Computed values

Crystal  Space group  Method  Result
BaZrSe2  P4/mmm  r²SCAN  unit-cell volume (Z = 1) 114.3 Å³
HfIrSb  P-62m  rev-vdW-DF2  conventional cell volume (9 atoms) 174.2 Å³
cubic strontium fluoride  -  GGA-PBEsol  unit cell volume (12 atoms) 190.9 Å³; volume per atom 15.91 Å³
A15 W3Si  Pm-3n  r²SCAN  unit cell volume 118.6 Å³; number of formula units Z 2; volume per atom 14.83 Å³
SnCd5Se3TeS2  Cm  GGA-PBEsol  unit cell volume 543.6 Å³; number of formula units Z 2
Hf3Ti2N5  R-3m  GGA-PBE  volume of the unit cell (hexagonal axes, 30 atoms) 328.5 Å³
Ca3RhSn3  C2/m  PET-OMat-S (machine-learned potential)  unit cell volume 765.2 Å³; number of formula units Z 4
Ag2Ga2SSe3  C2  r2SCAN+D3(BJ)  conventional cell volume 373.9 Å³; number of atoms in the cell 16; volume per atom 23.37 Å³
KSr2Br5  I4/mcm  r²SCAN  volume of the unit cell (32 atoms) 1037 Å³
TaNi2Si2  I4/mmm  HSEsol  unit cell volume (10 atoms) 123.3 Å³
manganese uranate (MnUO4)  Cmmm  r²SCAN  unit-cell volume (12 atoms) 154.7 Å³
HfSi6C7  R3m  GGA-PBEsol  unit cell volume (hexagonal axes, Z = 3) 464.0 Å³
CaC2-type barium peroxide  -  GGA-PBEsol  volume of the unit cell (Z = 2) 97.73 Å³
rock-salt VC  Fm-3m  GGA-PBEsol  volume of the conventional unit cell 70.19 Å³; number of atoms in the cell 8
Cs6ICl5  P4/mmm  r2SCAN+rVV10  volume of the unit cell (12 atoms) 432.6 Å³
ScTi3Sn2N2  P3m1  r²SCAN  unit cell volume (Z = 1) 120.0 Å³; volume per atom 15.00 Å³